{"compound": "Co₂AgAl₃", "space_group": "P4/mmm", "method": "r²SCAN", "volume [Å³ per atom]": 13}
{"compound": "BaPtBi", "space_group": "P6̄m2", "method": "r2SCAN+rVV10", "interband ε2 (0.5 eV)": 4.4, "interband ε2 (0.75 eV)": 3.3, "interband ε2 (1 eV)": 4.7, "interband ε2 (1.25 eV)": 15, "interband ε2 (1.5 eV)": 23, "interband ε2 (2 eV)": 7.9}
{"compound": "H4PbNCl3", "space_group": "R3", "system": "at 8 GPa", "method": "HSE06", "calculated smallest direct gap [eV]": 2.984}
{"compound": "Sr5Ga2Bi", "space_group": "I4/mcm", "method": "r²SCAN", "quadrupole coupling size (Bi) [MHz]": 65.7, "highest NQR line (Bi) [MHz]": 11.0}